crystal & space group & case & functional & remark & surface energy σ [J m-2] \\
\hline
Zn4Cu2Mg & R-3m & (0001) facet, slab thickness = 12.4 Å & SevenNet-0 (machine-learned potential) & - & 1.02 \\
Ni(NO3)2 & P21/c & (012) surface & r²SCAN+U+rVV10 & - & 0.50 \\
naumannite (silver(I) selenide) & - & (001) facet, Se termination above Ag & r2SCAN & - & 0.44 \\
Zr5In3 & Fmmm & (110) surface, 10.2 Å film & PET-OMAD-S (machine-learned potential) & - & 1.43 \\
PbNiF6 & R-3 & (10-10) facet, slab thickness = 6.0 Å & SevenNet-0 (machine-learned potential) & - & 0.38 \\
HfTe3 (hafnium tritelluride) & P21/m & (10-1) facet, Te termination above 2 Te & r²SCAN+rVV10 & - & 0.31 \\
pinchite (Hg5O4Cl2) & - & (010) facet, Hg termination above HgO2 & r2SCAN & - & 0.23 \\
SrBi2O6 & P-31m & (10-10) surface, ending in half a plane of SrO2 over Bi & r2SCAN & - & 1.09 \\
BiAsO3 & P-1 & (1-20) facet & r²SCAN+D4 & - & 0.45 \\
ZnCd2S3 & Cmc21 & (110) facet & r2SCAN & - & 0.44 \\
ordered Cd0.25Zn0.75S0.5Te0.5 & P3m1 & (11-20) facet, slab thickness = 4.1 Å & PBEsol & - & 0.26 \\
Sn2Ba4O & P21/m & (010) facet, half a plane of Ba termination above Ba2Sn2O and 2 Ba & r2SCAN & - & 0.38 \\
Rh2RuZr3 & P-3m1 & (10-10) facet, slab thickness = 15.9 Å & LDA & doubtful: it includes the strain energy of another functional's geometry & 2.02 \\
BiNiLa2 & Pnma & (101) facet, Bi termination above La & r²SCAN+rVV10 & - & 0.93 \\
CuAl5S8 & P-42m & (001) surface & r2SCAN & - & 0.32 \\
Mg3Ni2Al9 & Immm & (100) surface, no spin & r²SCAN+rVV10 & - & 1.11 \\